Q: What does a learned potential, harmonic, on a structure that the potential relaxed and DFT didn't give for TlPdPSe4 in P42/mnm (element: Tl)?
A: The edge ratio ν_high/ν_low of the lowest-lying vibrational band gap predicted by an ML potential (1 for a gapless spectrum) is 1.22, the zero-point energy from a machine-learned potential is 30.6 meV per atom, the vibrational entropy at 298 K by a learned potential is 294.7 J/(mol K), the thallium phonon band centre from a machine-learned interatomic potential is 38 cm-1 and the one-dimensional root-mean-square displacement of thallium at 298 K (MLIP) is 0.249 Å.

Q: What does a learned potential, harmonic, on a structure that the potential relaxed and DFT didn't give for LiCoAs in P4/nmm, no. 129?
A: The edge ratio ν_high/ν_low of the lowest-lying vibrational band gap predicted by an ML potential (1 for a gapless spectrum) is 1.02, the zero-point energy from a machine-learned potential is 43.6 meV per atom and the vibrational entropy at 298 K by a learned potential is 77.1 J/(mol K).

Q: What does a learned potential, harmonic, on a structure that the potential relaxed and DFT didn't give for KIO3 in P212121, no. 19?
A: The edge ratio ν_high/ν_low of the lowest-lying vibrational band gap predicted by an ML potential (1 for a gapless spectrum) is 1.46, the zero-point energy from a machine-learned potential is 55.4 meV per atom and the vibrational entropy at 298 K by a learned potential is 143.5 J/(mol K).
Experiment gives KIO3 (P1) a standard entropy of 151.4 J/(mol K) (298 K).

Q: What does PET-MAD, harmonic (on a structure that the potential relaxed and DFT didn't) give for Ti4WSb in Cmmm, no. 65?
A: The edge ratio ν_high/ν_low of the lowest-lying vibrational band gap predicted by an ML potential (1 for a gapless spectrum) is 1, the zero-point energy from a machine-learned potential is 35.1 meV per atom, the vibrational entropy at 298 K by a learned potential is 183.6 J/(mol K) and the harmonic heat capacity at 298 K by a learned potential is 138.6 J/(mol K).

Task: estimate the a learned potential, harmonic, on a structure that the potential relaxed and DFT didn't result for YCuS2 in P21/c, no. 14.
Answer: edge ratio ν_high/ν_low of the lowest-lying vibrational band gap predicted by an ML potential (1 for a gapless spectrum) 1, zero-point energy from a machine-learned potential 36.2 meV per atom and vibrational entropy at 298 K by a learned potential 122.4 J/(mol K)

Q: What does PET-MAD, harmonic (on a structure that the potential relaxed and DFT didn't) give for Zr6HgCd in P4/mmm, no. 123?
A: The edge ratio ν_high/ν_low of the lowest-lying vibrational band gap predicted by an ML potential (1 for a gapless spectrum) is 1, the zero-point energy from a machine-learned potential is 21.1 meV per atom, the vibrational entropy at 298 K by a learned potential is 336.8 J/(mol K) and the harmonic heat capacity at 298 K by a learned potential is 194.4 J/(mol K).

Q: What does PET-OMAD, harmonic (on a structure that the potential relaxed and DFT didn't) give for NaCuS in Cmcm, no. 63 (element: Cu)?
A: The edge ratio ν_high/ν_low of the lowest-lying vibrational band gap predicted by an ML potential (1 for a gapless spectrum) is 1.12, the zero-point energy from a machine-learned potential is 32.4 meV per atom, the vibrational entropy at 298 K by a learned potential is 106.2 J/(mol K), the harmonic heat capacity at 298 K by a learned potential is 69.3 J/(mol K), the copper phonon band centre from a machine-learned interatomic potential is 141 cm-1 and the one-dimensional root-mean-square displacement of copper at 298 K (MLIP) is 0.148 Å.

Task: estimate the a learned potential, harmonic, on a structure that the potential relaxed and DFT didn't result for Zr6MoSb2 in P-62m, no. 189.
Answer: edge ratio ν_high/ν_low of the lowest-lying vibrational band gap predicted by an ML potential (1 for a gapless spectrum) 1, zero-point energy from a machine-learned potential 26.9 meV per atom and vibrational entropy at 298 K by a learned potential 324.0 J/(mol K)

Task: estimate the PET-MAD, harmonic, on a structure that the potential relaxed and DFT didn't result for LiTaH4 in R-3m, no. 166 (element: H).
Answer: edge ratio ν_high/ν_low of the lowest-lying vibrational band gap predicted by an ML potential (1 for a gapless spectrum) 2.12, zero-point energy from a machine-learned potential 157.7 meV per atom, vibrational entropy at 298 K by a learned potential 64.2 J/(mol K), hydrogen phonon band centre from a machine-learned interatomic potential 1171 cm-1, mean force constant of H from a machine-learned potential 86 N/m and one-dimensional root-mean-square displacement of hydrogen at 0 K (MLIP) 0.1255 Å

Q: What does PET-MAD, harmonic, on a structure that the potential relaxed and DFT didn't give for Sc7Zr3Si6 in P-62m?
A: The edge ratio ν_high/ν_low of the lowest-lying vibrational band gap predicted by an ML potential (1 for a gapless spectrum) is 1, the zero-point energy from a machine-learned potential is 38.6 meV per atom and the vibrational entropy at 298 K by a learned potential is 443 J/(mol K).

Q: What does PET-MAD, harmonic, on a structure that the potential relaxed and DFT didn't give for RuIrInSn3 in R3m, no. 160?
A: The edge ratio ν_high/ν_low of the lowest-lying vibrational band gap predicted by an ML potential (1 for a gapless spectrum) is 1, the zero-point energy from a machine-learned potential is 21.4 meV per atom and the vibrational entropy at 298 K by a learned potential is 255.0 J/(mol K).

Task: estimate the a learned potential, harmonic, on a structure that the potential relaxed and DFT didn't result for K3Cd2ZnSb3 in P-62m.
Answer: edge ratio ν_high/ν_low of the lowest-lying vibrational band gap predicted by an ML potential (1 for a gapless spectrum) 1, zero-point energy from a machine-learned potential 19.4 meV per atom and vibrational entropy at 298 K by a learned potential 411.3 J/(mol K)

Q: What does PET-MAD, harmonic (on a structure that the potential relaxed and DFT didn't) give for RbAgBi2Se4 in R-3m, no. 166 (element: Ag)?
A: The edge ratio ν_high/ν_low of the lowest-lying vibrational band gap predicted by an ML potential (1 for a gapless spectrum) is 1, the zero-point energy from a machine-learned potential is 16.2 meV per atom, the vibrational entropy at 298 K by a learned potential is 395.2 J/(mol K), the harmonic heat capacity at 298 K by a learned potential is 196.0 J/(mol K), the silver phonon band centre from a machine-learned interatomic potential is 55 cm-1 and the one-dimensional root-mean-square displacement of silver at 298 K (MLIP) is 0.171 Å.